Computed values

## CrSiF6 in P-1
r2SCAN+U and HSE06 results
low-frequency dielectric constant: 5